Simulation summary

DFT-r2SCAN gives Ru4InSn6 (I-42m, no. 121) an absorption of a small sphere in water (400 to 700 nm) of 8.8 μm²/μm³ and an absorption of a small sphere in water (700 to 1350 nm) of 4.3 μm²/μm³.

DFT-r2SCAN gives NdAuSb (P63/mmc, no. 194) an electrons per atom (filled shells, Sb 5p) of 3.8 and a band centre from the Fermi level (filled shells, Sb 5p) of -3.44 eV.

PET-OMat-S (machine-learned potential) predicts that V3Cu2 (I4/mmm, no. 139) has a lowest optical phonon at the zone centre (negative if imaginary) of 134.5 cm⁻¹.

r2SCAN+rVV10 predicts that CN3SO2F3 (P21/c, no. 14) has a mean Bader basin volume (C) of 3.2 Å³, a mean Bader basin volume (N) of 13.9 Å³, a mean Bader basin volume (S) of 5.8 Å³, a mean Bader basin volume (O) of 18.4 Å³ and a mean Bader basin volume (F) of 15.1 Å³.

PET-OMat-S (machine-learned potential) gives CuAgSb (P4/nmm, no. 129) an elastic constant C44 of 24.49 GPa, a Poisson's ratio (Hill average) of 0.372, a longitudinal speed of sound in a polycrystal of 3.638 km/s, a transverse speed of sound in a polycrystal of 1.644 km/s and an elastic Debye temperature of 207.5 K.

r2SCAN with HSE06's shift gives Si0.61Ca0.39O1.402N0.139 glass (remark: a learned potential made the glass) a theoretical Tauc gap of 6.003 eV and a refractive index at 633 nm of 1.638.

DFT-r2SCAN predicts that Y5RhS4 (I4/mmm, no. 139) has a reflectance (450 nm) of 40 %, a reflectance (550 nm) of 29 %, a reflectance (633 nm) of 43 % and a reflectance (650 nm) of 45 %.

DFT-r2SCAN predicts that CuInTiS4 (Imma) has a band centre from the Fermi level (filled shells, Ti 3d) of -3.18 eV, an electrons per atom (filled shells, S 3p) of 4.7 and a band centre from the Fermi level (filled shells, S 3p) of -3.33 eV.

r2SCAN+rVV10 gives the PtSe2 monolayer/AuAl2(111) interface a unrelaxed work of separation of 0.916 J/m², a spacing of 2.35 Å and a work function of the contact of 4.50 eV.

r2SCAN+rVV10 gives WMo2Te4Se2 (P3m1) a density of 7.83 g/cm³.

DFT-r2SCAN predicts that AgAu2Al2 (P-1, no. 2) has an electrons per atom (filled shells, Ag 4d) of 9.8, a band centre from the Fermi level (filled shells, Ag 4d) of -5.52 eV, an electrons per atom (filled shells, Au 5d) of 9.6, a band centre from the Fermi level (filled shells, Au 5d) of -5.67 eV, an electrons per atom (filled shells, Al 3p) of 2.5 and a band centre from the Fermi level (filled shells, Al 3p) of -4.44 eV.

DFT-r2SCAN predicts that PbGaNpO5 (C2/c, no. 15) has a theoretical least direct gap of 0.97 eV and a theoretical band gap with spin-orbit coupling of 0.76 eV.

DFT-r2SCAN predicts that Cu4Au3Ga4 (P1, no. 1) has a volume of 15 Å³/atom.

DFT-r2SCAN gives Hf5Ru4Ir (P4/mmm, no. 123) a volume of 17 Å³/atom.

DFT-r2SCAN gives V5Ru6Pt (Immm, no. 71) a volume of 14 Å³/atom.

DFT-r2SCAN gives NbRh5In4 (P4/mmm) a field gradient Vzz (Nb) of 2.78 ×10²¹ V/m², a field gradient's asymmetry (Nb) of 0.00, a quadrupole coupling size (Nb) of 21.5 MHz and a highest NQR line (Nb) of 3.58 MHz.